## PtSnO4 (I41md)
DFT (r2SCAN) results
CV at 50 K: 14.4 J/(mol K)
CV at 100 K: 44.4 J/(mol K)
CV at 200 K: 84.0 J/(mol K)
CV at 298 K: 108.0 J/(mol K)
CV at 600 K: 136.2 J/(mol K)
CV at 1000 K: 144.6 J/(mol K)

## iron titanium trioxide (FeTiO3) (Cc, #9)
r2SCAN+U results
CV at 50 K: 9.0 J/(mol K)
CV at 100 K: 34.5 J/(mol K)
CV at 200 K: 75.5 J/(mol K)
CV at 298 K: 96.0 J/(mol K)
CV at 600 K: 116.0 J/(mol K)
CV at 1000 K: 121.5 J/(mol K)
observed: FeTiO3 (ilmenite, R-3): heat capacity = 99.5 J/(mol K) (298 K)